Computed values

Cr3Pb2Pd5 in R-3m by DFT (PBE) -> conventional cell volume (hexagonal axes) 1028 Å³, number of formula units Z 6, volume per atom 17.14 Å³
GeOs3 in P4/mmm by r2SCAN meta-GGA -> volume of the unit cell (Z = 1) 55.76 Å³
AuNiPdSn2 in P3m1 by DFT (PBEsol) -> volume of the conventional unit cell 179.0 Å³, number of formula units Z 2, volume per atom 17.90 Å³
Cs2F6Pb in P-3m1 by r2SCAN+SOC -> unit-cell volume 178.8 Å³, number of formula units Z 1
CoO3V in Pnma by r2SCAN meta-GGA -> conventional cell volume (20 atoms) 203.6 Å³
Ag2Br3INa2 in P4/mmm by r2SCAN meta-GGA -> cell volume V (8 atoms) 212.8 Å³
potassium hexachloroniobate(V) in F-43m by r2SCAN+rVV10 -> cell volume V (32 atoms) 931.2 Å³
Cd2MgO4Zn in Pm by MACE-MPA-0 (machine-learned potential) -> cell volume V 115.9 Å³, number of atoms in the cell 8, volume per atom 14.49 Å³
K2P3 in Fmmm by r2SCAN+rVV10 -> unit cell volume 1115 Å³, number of formula units Z 8
titanium diarsenide in Pnnm by DFT (PBEsol) -> unit-cell volume 399.8 Å³, number of atoms in the cell 24, volume per atom 16.66 Å³
antiperovskite CCe3In by r2SCAN+rVV10 -> unit cell volume (Z = 1) 125.9 Å³
cesium tetrachlorocuprate in Pnma by PBE0 -> cell volume (Z = 4) 968.2 Å³